{"compound": "Sc2Ge", "space_group": "P6_3/mmc", "method": "DFT-PBEsol", "atomic volume [Å3/atom]": 19.0}